DFT results

When CaC₂-III is calculated with DFT (r2SCAN), the vibrational entropy S_vib at T = 50 K is 3.6 J/(mol K), the vibrational entropy S_vib at T = 100 K is 16.5 J/(mol K), the vibrational entropy S_vib at T = 200 K is 45.6 J/(mol K), the vibrational entropy S_vib at T = 298 K is 68.1 J/(mol K), the vibrational entropy S_vib at T = 600 K is 112.2 J/(mol K) and the vibrational entropy S_vib at T = 1000 K is 147.3 J/(mol K). In experiments on CaC2 (I4/mmm), the standard entropy is 69.96 J/(mol K) (298 K).
We ran r2SCAN+rVV10, harmonic on TaReSi (space group P-62m) and found that its ω_upper/ω_lower of the lowest phonon gap (r2SCAN, 1 if none) is 1.73, its r2SCAN ZPE is 40.8 meV per atom and its vibrational entropy S_vib at 298 K (r2SCAN) is 89.7 J/(mol K).
We ran DFT (r2SCAN) on MoFe₂Pt₅ (space group Pbam) and found that its energy above the hull (EAH) is 68 meV per atom, its E_coh is 5.70 eV/atom, its density of states at the Fermi energy is 0.63 per eV per atom, its bare Sommerfeld coefficient is 11.92 mJ/(mol K²), its mass density is 16.77 g cm⁻³ and its formation energy E_f calculated with spin–orbit coupling (SOC) is -0.264 eV/atom.
We ran DFT (r2SCAN) on La2Pt6ZnP (space group Pmmn) and found that its energy above the hull (EAH) is 68 meV per atom, its E_coh is 5.69 eV/atom, its density of states at the Fermi energy is 0.53 per eV per atom, its bare Sommerfeld coefficient is 12.4 mJ/(mol K²), its mass density is 13 g cm⁻³ and its formation energy E_f calculated with spin–orbit coupling (SOC) is -0.970 eV/atom.
When 1T-ZrS₂ (space group P-3m1) is calculated with r2SCAN+rVV10, the vibrational entropy S_vib at T = 50 K is 8.1 J/(mol K), the vibrational entropy S_vib at T = 100 K is 24.9 J/(mol K), the vibrational entropy S_vib at T = 200 K is 58.8 J/(mol K), the vibrational entropy S_vib at T = 298 K is 84.3 J/(mol K), the vibrational entropy S_vib at T = 600 K is 133.8 J/(mol K) and the vibrational entropy S_vib at T = 1000 K is 171.3 J/(mol K). In the lab, it shows a standard entropy of 18.7 cal/(mol K) (298 K).
When Ta₅Ge (space group Cmmm) is calculated with DFT (r2SCAN), the energy above the hull (EAH) is 104 meV per atom, the E_coh is 7.40 eV/atom, the density of states at the Fermi energy is 0.58 per eV per atom, the bare Sommerfeld coefficient is 8.16 mJ/(mol K²), the mass density is 15.48 g cm⁻³ and the formation energy E_f calculated with spin–orbit coupling (SOC) is -0.124 eV/atom.
When Y2Au3Zn6 (space group P-62m) is calculated with DFT (r2SCAN), the energy above the hull (EAH) is 61 meV per atom, the E_coh is 2.95 eV/atom, the density of states at the Fermi energy is 0.50 per eV per atom, the bare Sommerfeld coefficient is 13.1 mJ/(mol K²), the mass density is 9.36 g cm⁻³ and the formation energy E_f calculated with spin–orbit coupling (SOC) is -0.486 eV/atom.
We ran r2SCAN+rVV10, harmonic on Hf₃Se₂ (space group I4/mmm) and found that its maximum phonon energy ħω_max (r²SCAN) is 218 cm-1, its vibrational entropy S_vib at 298 K (r2SCAN) is 183.5 J/(mol K) and its most negative phonon frequency with r2SCAN+rVV10 (imaginary shown as negative, 0 if no mode is imaginary) is 0 cm-1.
We ran DFT (r2SCAN) on amorphous Fe–W–B alloy (74 at.% Fe, 11 at.% W and 15 at.% B) (remark: a learned potential made the glass) and found that its S_vib at T = 300 K is 3.27 k_B per atom and its energy of zero-point motion is 44.0 meV per atom.
When MgHf₃Pt₂ (space group Pmc2₁) is calculated with DFT (r2SCAN), the energy above the hull (EAH) is 28 meV per atom, the E_coh is 6.18 eV/atom, the density of states at the Fermi energy is 0.59 per eV per atom, the bare Sommerfeld coefficient is 8.34 mJ/(mol K²), the mass density is 13.17 g cm⁻³ and the formation energy E_f calculated with spin–orbit coupling (SOC) is -0.833 eV/atom.
When TiRh₂ (space group Pnma) is calculated with DFT (r2SCAN), the energy above the hull (EAH) is 0.0 meV per atom, the E_coh is 5.97 eV/atom, the density of states at the Fermi energy is 0.46 per eV per atom, the bare Sommerfeld coefficient is 3.24 mJ/(mol K²) and the mass density is 9.86 g cm⁻³.
We ran DFT (r2SCAN) on Ca₂Mg₃Zn₄ (space group Cmce) and found that its energy above the hull (EAH) is 61 meV per atom, its E_coh is 1.84 eV/atom, its density of states at the Fermi energy is 0.44 per eV per atom, its bare Sommerfeld coefficient is 9.27 mJ/(mol K²) and its mass density is 3.54 g cm⁻³.